1. indium hafnium sulfide (InHf<sub>3</sub>S<sub>6</sub>) (C2/m, monoclinic): r2SCAN+rVV10 mean surface energy of the equilibrium morphology 0.36 J/m², surface area fraction of the dominant form on the equilibrium crystal shape 62 %, equilibrium crystal shape (ECS) flatness 3.52, Wulff shape elongation 1, particle sphericity from the Wulff construction 0.71, E<sub>form</sub> (5 nm NP) -1.490 eV atom⁻¹
2. gallium(III) antimonide, face: (1 1 1): r2SCAN+rVV10 mean surface energy of the equilibrium morphology 0.715 J/m², equilibrium crystal shape (ECS) flatness 1, Wulff shape elongation 1, particle sphericity from the Wulff construction 0.95, E<sub>form</sub> (5 nm NP) -0.046 eV atom⁻¹, relative area of the {111} form in the equilibrium morphology 0.0 %